First-principles data

r2SCAN+rVV10 gives non-crystalline Si2CN2 (2.528 g/cc) (remark: a learned potential made the glass) a modulus of elasticity in tension of 198 GPa, a mean coordination of 3.37, an avg. bond length of 1.773 Å, an energy of formation from the elements of -0.463 eV per atom and a pressure (p) of -6.4 GPa.
r2SCAN+rVV10 gives non-crystalline Si0.378C0.622:H (18 at.% H, 2.512 g/cc) (remark: a learned potential made the glass) a modulus of elasticity in tension of 231 GPa, an avg. bond length of 1.840 Å, an energy of formation from the elements of 0.209 eV per atom and a pressure (p) of -1.3 GPa.
r2SCAN+rVV10 predicts that non-crystalline Si–C–O–H (62 at.% Si, 20 at.% C, 5 at.% O and 13 at.% H, 2.374 g/cc) (remark: a learned potential made the glass) has a modulus of elasticity in tension of 130.770 GPa, an avg. bond length of 2.115 Å, an energy of formation from the elements of -0.002 eV per atom and a pressure (p) of -0.375 GPa.
r2SCAN+rVV10 gives amorphous C at 3.639 g/cm³ (remark: a learned potential made the glass) a modulus of elasticity in tension of 1130 GPa, a mean coordination of 3.96, an avg. bond length of 1.506 Å, an energy of formation from the elements of 0.614 eV per atom and a pressure (p) of 42 GPa.
r2SCAN+rVV10 predicts that non-crystalline Si0.618B0.326C0.056:H (11 at.% H, 2.268 g/cc) (remark: a learned potential made the glass) has a modulus of elasticity in tension of 130.379 GPa, a mean coordination of 4.412, an avg. bond length of 2.102 Å, an energy of formation from the elements of 0.265 eV per atom and a pressure (p) of -0.500 GPa.
r2SCAN+rVV10 predicts that amorphous Si73H27 at 2.288 g/cm³ (remark: a learned potential made the glass) has a modulus of elasticity in tension of 99.734 GPa, an avg. bond length of 2.324 Å, an energy of formation from the elements of 0.253 eV per atom and a pressure (p) of 4.973 GPa.
r2SCAN+rVV10 predicts that non-crystalline B–N (65 at.% B and 35 at.% N, 2.482 g/cc) (remark: a learned potential made the glass) has a modulus of elasticity in tension of 303 GPa, a mean coordination of 3.89, an avg. bond length of 1.604 Å, an energy of formation from the elements of -0.530 eV per atom and a pressure (p) of -1.4 GPa.
Measurements on GdN (Fm-3m) find a density of 9.1 g/cm³ (cubic, theoretical density). DFT (r2SCAN) gives B1 gadolinium(III) nitride a modulus of elasticity in tension of 276 GPa, a Poisson's ratio (μ) of 0.21, a crystal density of 9.24 g/cm³, a bulk modulus of 159 GPa, an elastic anisotropy index Aᵁ of 0.00 and a bulk modulus divided by modulus of rigidity of 1.40.